Mn2CdO4 [Fddd] by r2SCAN+U → magnetization 0.00 T, energy of the lowest non-ferromagnetic order relative to the ferromagnetic state -36.2 meV per magnetic atom
Mn3(P2O7)2 [P-1] by r2SCAN+U → magnetization 0.55 T
ReMgF6 [R-3] by DFT (r2SCAN) → magnetization 0.33 T
Nb4CrRu3 [P4/mmm] by DFT (r2SCAN) → magnetization 0.053 T, spin polarization at the Fermi level 37 %
CeLiCs2Br6 elpasolite by r2SCAN+U → magnetization 0.033 T
CsMgCrF6 [P312] by r2SCAN+U → magnetization 0.22 T
V2CuBaO7 [Pnma] by DFT (r2SCAN) → magnetization 0.075 T
Fr2CuCr4O14·2H2O [P-1] by r2SCAN+U → magnetization 0.029 T
C15H17CuN5O [P21] by r2SCAN+rVV10 → magnetization 0.033 T
Ir2LaSb2 [P4/nmm] by DFT (r2SCAN) → magnetization 0.041 T, spin polarization at the Fermi level 12 %
Pu2LuO4 [Fd-3m] by r2SCAN+U → magnetization 1.10 T, spin polarization at the Fermi level 100 %
Ca3P [Pnma] by r2SCAN+rVV10 → magnetization 0.095 T, spin polarization at the Fermi level 94 %